DFT results

Al1 Ir3 V2 (P4/mmm) | GGA-PBEsol | unit cell volume: 80.73 Å³ | number of atoms in the cell: 6
MnFeAuAl (F-43m) | MACE-MPA-0 (machine-learned potential) | unit cell volume (16 atoms): 225.0 Å³
Bi1 Ca1 Li1 (P63mc) | r²SCAN | unit cell volume (6 atoms): 194.2 Å³
Br1 La1 S1 (P21/c) | r2SCAN+rVV10 | volume of the unit cell: 352.8 Å³ | number of formula units Z: 4
Ca2 Ga1 Ni3 (C2/m) | r²SCAN | unit-cell volume: 578.5 Å³ | number of formula units Z: 6
V4 W1 Zr1 (F-43m) | SevenNet-l3i5 (machine-learned potential) | unit cell volume: 371.3 Å³ | number of atoms in the cell: 24
IrSiTe3 (R-3) | HSE06+D3 | unit cell volume (hexagonal axes): 727.5 Å³ | number of formula units Z: 6
Mn2 N1 Zn1 (Cmcm) | r²SCAN | unit-cell volume (16 atoms): 189.1 Å³
Al1 Na1 O2 (I-42d) | r²SCAN | conventional cell volume (Z = 4): 193.9 Å³
Ge1 Hg2 Se4 (I-4) | r2SCAN+rVV10 | conventional cell volume (14 atoms): 370.2 Å³
Al3 Ni1 Pd2 Zr3 (P-62m) | GGA-PBEsol | unit cell volume (9 atoms): 150.9 Å³ | volume per atom: 16.77 Å³
Al2 Bi1 Sb1 (I-42d) | r²SCAN | cell volume V (16 atoms): 492.8 Å³
BN (P63/mmc) | r²SCAN | unit-cell volume: 37.68 Å³ | number of atoms in the cell: 4 | volume per atom: 9.420 Å³
Be3 Fe2 Zn1 (P63/mmc) | GGA-PBE | unit cell volume (Z = 2): 116.8 Å³ | volume per atom: 9.730 Å³
Ga4 Hg1 Sb4 Te1 (R3m) | r2SCAN+rVV10 | cell volume (hexagonal axes): 886.5 Å³ | number of atoms in the cell: 30 | volume per atom: 29.55 Å³
Ge1 Sc1 (Cmcm) | GGA-PBE | conventional cell volume (Z = 4): 154.5 Å³ | volume per atom: 19.31 Å³